Computed values

compound; space group; system; theory; calculated band gap [eV]
Al2SbBi; P-4m2; -; HSE06; 1.13
Al3 Co4 Ge1; Pmmm; -; PBEsol+SOC; 0.00
In1 Sn4; Immm; -; r²SCAN; 0.00
C₆H₇NO₃; P2₁/m; -; HSE06+D3; 4.55
Al3 C3 Lu1; P6₃/mmc; -; HSE06; 0.70
Nb6PtGa; Pm-3; on the lattice of Mo6PtGa; r²SCAN; 0.00
Cs1 K1 Na1 P1; P-3m1; -; HSE06; 0.75
Al3 As2 Sb1; I-4m2; (001) in-plane biaxial strain of -4.5%; r²SCAN; 1.01